Simulation summary

r2SCAN meta-GGA gives RuMoLaP2 in No. 119 an optical dielectric constant (real part, 633 nm) of 6.8 and an imaginary part of the dielectric function at 633 nm of 16. DFT (PBEsol) predicts that orthorhombic barium indium oxide (+2% biaxial strain in the (001) plane) (remark: doubtful) has a total (electronic + ionic) dielectric constant of 16.9. optB88-vdW predicts that a Sb-on-Bi substitution (SbBi) in BiSc4Se2 in No. 11 (1 in 4) has a density of states within about 0.4 eV of the Fermi energy of 0.696 states/eV per atom. r2SCAN meta-GGA gives Sn8GaLa2 in No. 123 a Ga 4p PDOS per atom integrated over occupied states of 1.8, a barycentre of the filled part of the Ga 4p band referenced to the Fermi energy of -3.94 eV, a Sn 5s PDOS per atom integrated over occupied states of 1.5, a barycentre of the filled part of the Sn 5s band referenced to the Fermi energy of -6.83 eV, a Sn 5p PDOS per atom integrated over occupied states of 2.3 and a barycentre of the filled part of the Sn 5p band referenced to the Fermi energy of -2.67 eV. r²SCAN+U gives NpSrF6 in No. 225 an average net Bader charge per Sr atom of 1.76 e, an average net Bader charge per Np atom of 2.83 e and an average net Bader charge per F atom of -0.77 e. r2SCAN meta-GGA predicts that PtScTaO6 in P42nm has an energy above the hull (EAH) of 53 meV/atom, an atomization energy per atom of 6.33 eV/atom, a D_calc of 8.25 g cm⁻³ and a DFT+SOC formation energy of -2.488 eV/atom. r2SCAN meta-GGA gives VCuGa2 in P4/mmm an average volume per atom of 13.5 Å³/atom. r2SCAN meta-GGA gives GaCuHf in No. 194 a D(EF) of 0.62 per eV per atom. r²SCAN+rVV10 predicts that palladium ditelluride (PdTe2) in No. 62 has a stiffness coefficient c11 of 115 GPa, a stiffness coefficient c12 of 55.1 GPa, a stiffness coefficient c13 of 48.5 GPa, a stiffness coefficient c22 of 128 GPa, a stiffness coefficient c23 of 55.2 GPa and a stiffness coefficient c33 of 84.9 GPa. r2SCAN meta-GGA predicts that Rh2PdIn3 in P-3m1 has a D(EF) of 0.46 per eV per atom. r²SCAN+rVV10 gives Rb2I2Br5 in P1 a formation energy per atom of -0.94 eV/atom. r²SCAN shifted to the HSE06 gap gives Tl2NiPt3Se6 in P-3m1 a calculated E_onset − Eg of 0.14 eV, a direct absorption onset at α = 10 μm⁻¹ of 0.86 eV, a direct optical absorption coefficient α at λ = 589 nm of 31 per μm and an ideal solar cell efficiency for a 0.5 μm thick absorber with direct absorption only of 3.3 %. DFT (PBEsol) gives PbTi2O5 in Pmmn (remark: without LO-TO splitting) a highest phonon wavenumber at q = 0 (without LO–TO splitting) of 858 cm⁻¹. PET-OMat-S (machine-learned potential) gives the (010) face of NiNbZrP in No. 11 (7.1 Å film) a specific surface energy of 2.14 J/m2. r2SCAN meta-GGA gives ordered Mg0.5Zn0.5S in No. 33 a stiffness coefficient c44 of 23.9 GPa, a stiffness coefficient c55 of 22.4 GPa and a stiffness coefficient c66 of 26.2 GPa. r2SCAN meta-GGA predicts that NbAm2InO7 in No. 74 has a saturation magnetic polarisation Js of 0.94 T.